Simulation summary

Crystal	Symmetry	Functional	Remark	Result
K5Bi4RhSe2S8	R-3m, No. 166	r2SCAN+rVV10	-	unit cell volume (hexagonal axes, 60 atoms) 1546 Å³
B2 IrAl	Pm-3m, No. 221	DFT-PBEsol	-	unit cell volume (Z = 1) 26.71 Å³
Li2AgOsCl8	P-1	r2SCAN+rVV10	-	unit cell volume 269.2 Å³; number of formula units Z 1; volume per atom 22.43 Å³
TiMoP2	P-3m1, No. 164	PBEsol+SOC	-	unit cell volume (4 atoms) 57.37 Å³
Cd2SbCl	R3m, No. 160	PBE+D3(BJ)	-	unit cell volume (hexagonal axes, Z = 3) 398.4 Å³
SrCa2S3	P-3m1	GAM	-	unit cell volume (Z = 1) 151.0 Å³
Hf4AuHgC2	P-6m2, No. 187	MACE-MPA-0 (machine-learned potential)	-	unit cell volume 135.0 Å³; number of atoms in the cell 8
Ni3Au3Ga2	Pmmm, No. 47	DFT-PBEsol	-	unit cell volume (Z = 1) 109.8 Å³
NbNF	Pmn2_1, No. 31	DFT (LDA)	-	unit cell volume 71.96 Å³; number of atoms in the cell 6
LiSnAs	R-3m, No. 166	BEEF-vdW	-	unit cell volume (hexagonal axes) 424.1 Å³; number of atoms in the cell 18; volume per atom 23.56 Å³
CaMnN2	P2_1/c, No. 14	DFT-PBEsol	-	unit cell volume 205.4 Å³; number of formula units Z 4
Cd3SSeTe	P3m1, No. 156	DFT-PBEsol	-	unit cell volume (Z = 1) 137.4 Å³; volume per atom 22.90 Å³
Al10Si2O19	Pm, No. 6	DFT (r2SCAN)	-	unit cell volume 346.6 Å³; number of formula units Z 1; volume per atom 11.18 Å³
HfZr4C2P3	R-3m, No. 166	DFT-PBE	-	unit cell volume (hexagonal axes) 484.4 Å³; number of atoms in the cell 30
Sr4SeS3	Pm-3m, No. 221	PET-OMAD-S (machine-learned potential)	-	unit cell volume 219.3 Å³; number of formula units Z 1
InHF2	P4/mmm, No. 123	PET-MAD-S 1.6 (machine-learned potential)	-	unit cell volume (Z = 1) 64.76 Å³
GaAl3As4	Cm, No. 8	DFT-PBEsol	-	unit cell volume (16 atoms) 366.0 Å³; volume per atom 22.88 Å³
Sr2NiAuIn4	Amm2	DFT (r2SCAN)	-	unit cell volume 397.3 Å³; number of formula units Z 2
In5AlAs3Bi3	P3m1, No. 156	DFT (r2SCAN)	-	unit cell volume 387.4 Å³; number of atoms in the cell 12
In2NP	P3m1, No. 156	DFT (r2SCAN)	-	unit cell volume (Z = 1) 81.49 Å³
BaPt2In2	I4/mmm, No. 139	DFT-PBEsol	-	unit cell volume 236.3 Å³; number of atoms in the cell 10
LiAgIn2S4	I-4, No. 82	DFT-PBEsol	-	unit cell volume 370.1 Å³; number of atoms in the cell 16
ErAu5	F-43m, No. 216	HSEsol	doubtful	unit cell volume (Z = 4) 450.7 Å³; volume per atom 18.78 Å³
LiLaP2O7	I-4m2	PW91	-	unit cell volume 242.4 Å³; number of atoms in the cell 22; volume per atom 11.02 Å³
In4GeAs3	I-42m, No. 121	r2SCAN+rVV10	-	unit cell volume (Z = 2) 452.3 Å³
GaAlAsSb	P3m1, No. 156	DFT-PBE	-	unit cell volume 321.0 Å³; number of formula units Z 3
GdAl22O34	P-1	DFT (r2SCAN)	-	unit cell volume (Z = 1) 609.3 Å³; volume per atom 10.69 Å³
WSeS (tungsten sulfoselenide)	C2/m, No. 12	PET-OMAD-S+D3(BJ) (machine-learned potential)	-	unit cell volume (24 atoms) 426.7 Å³; volume per atom 17.78 Å³
Ca3Se2Te	P-3m1, No. 164	SOGGA	-	unit cell volume (Z = 1) 162.0 Å³
SiTe	Cmc21	vdW-DF3-opt2	-	unit cell volume 223.6 Å³; number of atoms in the cell 8
Tl3SbO3	P31m, No. 157	rev-vdW-DF2	-	unit cell volume 179.5 Å³; number of atoms in the cell 7
InGaNAs	R3m, No. 160	DFT-PBE	-	unit cell volume (hexagonal axes) 237.4 Å³; number of atoms in the cell 12; volume per atom 19.79 Å³